{"compound": "MgLaB3O7", "space_group": "Cmme", "system": "electrons", "method": "r2SCAN + SOC", "300 K Seebeck coefficient when doped to 1e+18 carriers per cubic centimeter [uV/K]": -721, "300 K Seebeck coefficient when doped to 1e+19 carriers per cubic centimeter [uV/K]": -522, "300 K Seebeck coefficient when doped to 1e+20 carriers per cubic centimeter [uV/K]": -324, "300 K Seebeck coefficient when doped to 1e+21 carriers per cubic centimeter [uV/K]": -125}
{"compound": "ZrRu2Si", "space_group": "Fm-3m", "system": "holes", "method": "HSE06 + SOC", "300 K Seebeck coefficient when doped to 1e+18 carriers per cubic centimeter [uV/K]": 345, "300 K Seebeck coefficient when doped to 1e+19 carriers per cubic centimeter [uV/K]": 164, "300 K Seebeck coefficient when doped to 1e+20 carriers per cubic centimeter [uV/K]": 59}
{"compound": "GaRh5Sc2B2", "space_group": "P4/mbm", "system": "electrons", "method": "r2SCAN + SOC", "remark": "The undoped crystal's own electrons and holes change the coefficient by 10 μV/K or more up to 10²¹ per cm³ at 300 K, up to 10²¹ at 600 K and up to 10²¹ at 900 K, and the second set's often at heavier doping and lower temperature too. Those values, of which some even have their sign reversed, hang on the overlap, and on giving electrons and holes the same relaxation time. r2SCAN can close a real gap. HSE06 gives these bands no gap", "300 K Seebeck coefficient when doped to 1e+18 carriers per cubic centimeter [uV/K]": 23, "300 K Seebeck coefficient when doped to 1e+19 carriers per cubic centimeter [uV/K]": 23, "300 K Seebeck coefficient when doped to 1e+20 carriers per cubic centimeter [uV/K]": 23, "300 K Seebeck coefficient when doped to 1e+21 carriers per cubic centimeter [uV/K]": 27}
{"compound": "TeO2", "space_group": "P-1", "system": "holes", "method": "r2SCAN + SOC", "300 K Seebeck coefficient when doped to 1e+18 carriers per cubic centimeter [uV/K]": 710, "300 K Seebeck coefficient when doped to 1e+19 carriers per cubic centimeter [uV/K]": 512, "300 K Seebeck coefficient when doped to 1e+20 carriers per cubic centimeter [uV/K]": 317, "300 K Seebeck coefficient when doped to 1e+21 carriers per cubic centimeter [uV/K]": 136}
{"compound": "Cd4TeSe2S", "space_group": "I-42m", "system": "holes", "method": "r2SCAN + SOC", "remark": "The undoped crystal's own electrons and holes change the coefficient by 10 μV/K or more up to 10¹⁸ per cm³ at 900 K, and the second set's often at heavier doping and lower temperature too. Those values hang on the gap, and on giving electrons and holes the same relaxation time. r2SCAN usually makes a gap too narrow. HSE06 gives these bands a gap of 1.43 eV", "300 K Seebeck coefficient when doped to 1e+18 carriers per cubic centimeter [uV/K]": 479, "300 K Seebeck coefficient when doped to 1e+19 carriers per cubic centimeter [uV/K]": 292, "300 K Seebeck coefficient when doped to 1e+20 carriers per cubic centimeter [uV/K]": 141, "300 K Seebeck coefficient when doped to 1e+21 carriers per cubic centimeter [uV/K]": 46}
{"compound": "Na2GeTeO6", "space_group": "P-31c", "system": "electrons", "method": "HSE06 + SOC", "300 K Seebeck coefficient when doped to 1e+18 carriers per cubic centimeter [uV/K]": -395, "300 K Seebeck coefficient when doped to 1e+19 carriers per cubic centimeter [uV/K]": -205, "300 K Seebeck coefficient when doped to 1e+20 carriers per cubic centimeter [uV/K]": -66}
{"compound": "Y2GeO5", "space_group": "Pnma", "system": "electrons", "method": "HSE06 + SOC", "300 K Seebeck coefficient when doped to 1e+18 carriers per cubic centimeter [uV/K]": -394, "300 K Seebeck coefficient when doped to 1e+19 carriers per cubic centimeter [uV/K]": -205, "300 K Seebeck coefficient when doped to 1e+20 carriers per cubic centimeter [uV/K]": -64}
{"compound": "beta-GaS", "space_group": "P63/mmc", "system": "holes", "method": "HSE06 + SOC", "300 K Seebeck coefficient when doped to 1e+18 carriers per cubic centimeter [uV/K]": 497, "300 K Seebeck coefficient when doped to 1e+19 carriers per cubic centimeter [uV/K]": 301, "300 K Seebeck coefficient when doped to 1e+20 carriers per cubic centimeter [uV/K]": 124}
{"compound": "ZrHf3S8", "space_group": "R-3m", "system": "holes", "method": "r2SCAN + SOC", "remark": "The undoped crystal's own electrons and holes change the coefficient by 10 μV/K or more up to 10¹⁸ per cm³ at 900 K, and the second set's often at heavier doping and lower temperature too. Those values hang on the gap, and on giving electrons and holes the same relaxation time. r2SCAN usually makes a gap too narrow. HSE06 gives these bands a gap of 1.69 eV", "300 K Seebeck coefficient when doped to 1e+18 carriers per cubic centimeter [uV/K]": 612, "300 K Seebeck coefficient when doped to 1e+19 carriers per cubic centimeter [uV/K]": 413, "300 K Seebeck coefficient when doped to 1e+20 carriers per cubic centimeter [uV/K]": 216, "300 K Seebeck coefficient when doped to 1e+21 carriers per cubic centimeter [uV/K]": 58}
{"compound": "TaLaS4", "space_group": "I41/amd", "system": "electrons", "method": "HSE06 + SOC", "300 K Seebeck coefficient when doped to 1e+18 carriers per cubic centimeter [uV/K]": -447, "300 K Seebeck coefficient when doped to 1e+19 carriers per cubic centimeter [uV/K]": -253, "300 K Seebeck coefficient when doped to 1e+20 carriers per cubic centimeter [uV/K]": -95, "300 K Seebeck coefficient when doped to 1e+21 carriers per cubic centimeter [uV/K]": -26}
{"compound": "MgCu2SiSe4", "space_group": "Pmn21", "system": "electrons", "method": "HSE06 + SOC", "300 K Seebeck coefficient when doped to 1e+18 carriers per cubic centimeter [uV/K]": -276, "300 K Seebeck coefficient when doped to 1e+19 carriers per cubic centimeter [uV/K]": -109, "300 K Seebeck coefficient when doped to 1e+20 carriers per cubic centimeter [uV/K]": -39}
{"compound": "TiPb3O6", "space_group": "Cmc21", "system": "holes", "method": "r2SCAN + SOC", "remark": "The undoped crystal's own electrons and holes change the coefficient by 10 μV/K or more up to 10¹⁸ per cm³ at 900 K, and the second set's often at heavier doping and lower temperature too. Those values hang on the gap, and on giving electrons and holes the same relaxation time. r2SCAN usually makes a gap too narrow. HSE06 gives these bands a gap of 1.93 eV", "300 K Seebeck coefficient when doped to 1e+18 carriers per cubic centimeter [uV/K]": 648, "300 K Seebeck coefficient when doped to 1e+19 carriers per cubic centimeter [uV/K]": 450, "300 K Seebeck coefficient when doped to 1e+20 carriers per cubic centimeter [uV/K]": 252, "300 K Seebeck coefficient when doped to 1e+21 carriers per cubic centimeter [uV/K]": 69}
{"compound": "Hg3S2F2", "space_group": "I213", "system": "electrons", "method": "HSE06 + SOC", "300 K Seebeck coefficient when doped to 1e+18 carriers per cubic centimeter [uV/K]": -357, "300 K Seebeck coefficient when doped to 1e+19 carriers per cubic centimeter [uV/K]": -171, "300 K Seebeck coefficient when doped to 1e+20 carriers per cubic centimeter [uV/K]": -49}
{"compound": "Li4O3H3Br", "space_group": "P21/m", "system": "electrons", "method": "r2SCAN + SOC", "300 K Seebeck coefficient when doped to 1e+18 carriers per cubic centimeter [uV/K]": -416, "300 K Seebeck coefficient when doped to 1e+19 carriers per cubic centimeter [uV/K]": -225, "300 K Seebeck coefficient when doped to 1e+20 carriers per cubic centimeter [uV/K]": -75}
{"compound": "Ga2Zn2O5", "space_group": "R3m", "system": "electrons", "method": "HSE06 + SOC", "300 K Seebeck coefficient when doped to 1e+18 carriers per cubic centimeter [uV/K]": -321, "300 K Seebeck coefficient when doped to 1e+19 carriers per cubic centimeter [uV/K]": -142, "300 K Seebeck coefficient when doped to 1e+20 carriers per cubic centimeter [uV/K]": -38}
{"compound": "zinc blende BeTe", "system": "electrons", "method": "r2SCAN + SOC", "300 K Seebeck coefficient when doped to 1e+18 carriers per cubic centimeter [uV/K]": -500, "300 K Seebeck coefficient when doped to 1e+19 carriers per cubic centimeter [uV/K]": -304, "300 K Seebeck coefficient when doped to 1e+20 carriers per cubic centimeter [uV/K]": -128, "300 K Seebeck coefficient when doped to 1e+21 carriers per cubic centimeter [uV/K]": -36}
{"compound": "AlHg2AgTe4", "space_group": "I-42m", "system": "holes", "method": "HSE06 + SOC", "300 K Seebeck coefficient when doped to 1e+18 carriers per cubic centimeter [uV/K]": 470, "300 K Seebeck coefficient when doped to 1e+19 carriers per cubic centimeter [uV/K]": 275, "300 K Seebeck coefficient when doped to 1e+20 carriers per cubic centimeter [uV/K]": 108, "300 K Seebeck coefficient when doped to 1e+21 carriers per cubic centimeter [uV/K]": 32}
{"compound": "HgSrO2", "space_group": "R-3m", "system": "electrons", "method": "r2SCAN + SOC", "300 K Seebeck coefficient when doped to 1e+18 carriers per cubic centimeter [uV/K]": -445, "300 K Seebeck coefficient when doped to 1e+19 carriers per cubic centimeter [uV/K]": -252, "300 K Seebeck coefficient when doped to 1e+20 carriers per cubic centimeter [uV/K]": -100, "300 K Seebeck coefficient when doped to 1e+21 carriers per cubic centimeter [uV/K]": -70}
{"compound": "Si2Te", "space_group": "Cmcm", "system": "electrons", "method": "HSE06 + SOC", "300 K Seebeck coefficient when doped to 1e+18 carriers per cubic centimeter [uV/K]": -41, "300 K Seebeck coefficient when doped to 1e+19 carriers per cubic centimeter [uV/K]": -150, "300 K Seebeck coefficient when doped to 1e+20 carriers per cubic centimeter [uV/K]": -81, "300 K Seebeck coefficient when doped to 1e+21 carriers per cubic centimeter [uV/K]": -43}
{"compound": "GaBaSbO5", "space_group": "C2/c", "system": "holes", "method": "HSE06 + SOC", "300 K Seebeck coefficient when doped to 1e+18 carriers per cubic centimeter [uV/K]": 710, "300 K Seebeck coefficient when doped to 1e+19 carriers per cubic centimeter [uV/K]": 512, "300 K Seebeck coefficient when doped to 1e+20 carriers per cubic centimeter [uV/K]": 315, "300 K Seebeck coefficient when doped to 1e+21 carriers per cubic centimeter [uV/K]": 126}
{"compound": "SrSbF5", "space_group": "Pbcm", "system": "holes", "method": "r2SCAN + SOC", "300 K Seebeck coefficient when doped to 1e+18 carriers per cubic centimeter [uV/K]": 656, "300 K Seebeck coefficient when doped to 1e+19 carriers per cubic centimeter [uV/K]": 458, "300 K Seebeck coefficient when doped to 1e+20 carriers per cubic centimeter [uV/K]": 263, "300 K Seebeck coefficient when doped to 1e+21 carriers per cubic centimeter [uV/K]": 87}
{"compound": "HoHO", "space_group": "F-43m", "system": "electrons", "method": "HSE06", "300 K Seebeck coefficient when doped to 1e+18 carriers per cubic centimeter [uV/K]": -592, "300 K Seebeck coefficient when doped to 1e+19 carriers per cubic centimeter [uV/K]": -395, "300 K Seebeck coefficient when doped to 1e+20 carriers per cubic centimeter [uV/K]": -205, "300 K Seebeck coefficient when doped to 1e+21 carriers per cubic centimeter [uV/K]": -65}
{"compound": "BiB3F12", "space_group": "P63/m", "system": "electrons", "method": "HSE06 + SOC", "remark": "The electrons are so heavy that they may hop rather than move in bands, which the calculation assumes", "300 K Seebeck coefficient when doped to 1e+18 carriers per cubic centimeter [uV/K]": -769, "300 K Seebeck coefficient when doped to 1e+19 carriers per cubic centimeter [uV/K]": -570, "300 K Seebeck coefficient when doped to 1e+20 carriers per cubic centimeter [uV/K]": -372, "300 K Seebeck coefficient when doped to 1e+21 carriers per cubic centimeter [uV/K]": -167}
{"compound": "rock salt BaTe", "system": "electrons", "method": "HSE06 + SOC", "300 K Seebeck coefficient when doped to 1e+18 carriers per cubic centimeter [uV/K]": -484, "300 K Seebeck coefficient when doped to 1e+19 carriers per cubic centimeter [uV/K]": -289, "300 K Seebeck coefficient when doped to 1e+20 carriers per cubic centimeter [uV/K]": -117, "300 K Seebeck coefficient when doped to 1e+21 carriers per cubic centimeter [uV/K]": -29}
{"compound": "Cd7HgTe8", "space_group": "F-43m", "system": "holes", "method": "HSE06 + SOC", "300 K Seebeck coefficient when doped to 1e+18 carriers per cubic centimeter [uV/K]": 458, "300 K Seebeck coefficient when doped to 1e+19 carriers per cubic centimeter [uV/K]": 264, "300 K Seebeck coefficient when doped to 1e+20 carriers per cubic centimeter [uV/K]": 101, "300 K Seebeck coefficient when doped to 1e+21 carriers per cubic centimeter [uV/K]": 27}
{"compound": "TaGaO4", "space_group": "C2/m", "system": "holes", "method": "r2SCAN + SOC", "remark": "The holes are so heavy that they may hop rather than move in bands, which the calculation assumes", "300 K Seebeck coefficient when doped to 1e+18 carriers per cubic centimeter [uV/K]": 815, "300 K Seebeck coefficient when doped to 1e+19 carriers per cubic centimeter [uV/K]": 617, "300 K Seebeck coefficient when doped to 1e+20 carriers per cubic centimeter [uV/K]": 419, "300 K Seebeck coefficient when doped to 1e+21 carriers per cubic centimeter [uV/K]": 220}
{"compound": "HgCd3S4", "space_group": "P-43m", "system": "electrons", "method": "r2SCAN + SOC", "300 K Seebeck coefficient when doped to 1e+18 carriers per cubic centimeter [uV/K]": -232, "300 K Seebeck coefficient when doped to 1e+19 carriers per cubic centimeter [uV/K]": -82, "300 K Seebeck coefficient when doped to 1e+20 carriers per cubic centimeter [uV/K]": -24}
{"compound": "pyrochlore Pt2Y2O7", "system": "electrons", "method": "HSE06 + SOC", "300 K Seebeck coefficient when doped to 1e+18 carriers per cubic centimeter [uV/K]": -552, "300 K Seebeck coefficient when doped to 1e+19 carriers per cubic centimeter [uV/K]": -355, "300 K Seebeck coefficient when doped to 1e+20 carriers per cubic centimeter [uV/K]": -170, "300 K Seebeck coefficient when doped to 1e+21 carriers per cubic centimeter [uV/K]": -48}
{"compound": "Li2Cs2GeO4", "space_group": "P-1", "system": "holes", "method": "r2SCAN + SOC", "remark": "The holes are so heavy that they may hop rather than move in bands, which the calculation assumes", "300 K Seebeck coefficient when doped to 1e+18 carriers per cubic centimeter [uV/K]": 707, "300 K Seebeck coefficient when doped to 1e+19 carriers per cubic centimeter [uV/K]": 509, "300 K Seebeck coefficient when doped to 1e+20 carriers per cubic centimeter [uV/K]": 312, "300 K Seebeck coefficient when doped to 1e+21 carriers per cubic centimeter [uV/K]": 126}
{"compound": "half-Heusler BiNiSc", "space_group": "F-43m", "system": "electrons", "method": "HSE06 + SOC", "300 K Seebeck coefficient when doped to 1e+18 carriers per cubic centimeter [uV/K]": -156, "300 K Seebeck coefficient when doped to 1e+19 carriers per cubic centimeter [uV/K]": -373, "300 K Seebeck coefficient when doped to 1e+20 carriers per cubic centimeter [uV/K]": -196, "300 K Seebeck coefficient when doped to 1e+21 carriers per cubic centimeter [uV/K]": -52}
{"compound": "Ge3Si13", "space_group": "P1", "system": "holes", "method": "r2SCAN + SOC", "remark": "The undoped crystal's own electrons and holes change the coefficient by 10 μV/K or more up to 10¹⁹ per cm³ at 900 K, and the second set's often at heavier doping and lower temperature too. Those values hang on the gap, and on giving electrons and holes the same relaxation time. r2SCAN usually makes a gap too narrow. HSE06 gives these bands a gap of 1.07 eV", "300 K Seebeck coefficient when doped to 1e+18 carriers per cubic centimeter [uV/K]": 480, "300 K Seebeck coefficient when doped to 1e+19 carriers per cubic centimeter [uV/K]": 291, "300 K Seebeck coefficient when doped to 1e+20 carriers per cubic centimeter [uV/K]": 136, "300 K Seebeck coefficient when doped to 1e+21 carriers per cubic centimeter [uV/K]": 29}
{"compound": "NaSH", "space_group": "P21/m", "system": "holes", "method": "HSE06 + SOC", "300 K Seebeck coefficient when doped to 1e+18 carriers per cubic centimeter [uV/K]": 670, "300 K Seebeck coefficient when doped to 1e+19 carriers per cubic centimeter [uV/K]": 472, "300 K Seebeck coefficient when doped to 1e+20 carriers per cubic centimeter [uV/K]": 283, "300 K Seebeck coefficient when doped to 1e+21 carriers per cubic centimeter [uV/K]": 125}